| Crystal | Symmetry | Theory | Plasma energy [eV] | vF,rms [×10⁵ m/s] | Figure of merit ρ0λ [×10⁻¹⁶ Ω m²] | Minimum unscreened plasma frequency [eV] | Highest plasma frequency ωp in any direction [eV] | Resistivity × MFP along the best axis [×10⁻¹⁶ Ω m²] |
|---|---|---|---|---|---|---|---|---|
| PrCdTl | No. 194 | r2SCAN | 3.43 | 5.00 | 22.9 | 3.39 | 3.45 | 20.2 |